{"compound": "tetragonal barium ditelluride", "space_group": "I4/mcm, No. 140", "system": "hole carriers", "method": "r²SCAN + spin-orbit coupling", "remark": "The undoped crystal's own electrons and holes change the coefficient by 10 μV/K or more up to 10¹⁸ per cm³ at 600 K and up to 10¹⁹ at 900 K, and the second set's often at heavier doping and lower temperature too. Those values hang on the gap, and on giving electrons and holes the same relaxation time. r2SCAN usually makes a gap too narrow. HSE06 gives these bands a gap of 1.06 eV", "Seebeck coefficient at 900 K (doping 1e+18 per cm³) [μV/K]": 106, "Seebeck coefficient at 900 K (doping 1e+19 per cm³) [μV/K]": 344, "Seebeck coefficient at 900 K (doping 1e+20 per cm³) [μV/K]": 193, "Seebeck coefficient at 900 K (doping 1e+21 per cm³) [μV/K]": 68}
{"compound": "monoclinic NaCa2CrCl8", "space_group": "P2/m, No. 10", "method": "r²SCAN+U+rVV10", "volume [Å³/atom]": 24.7}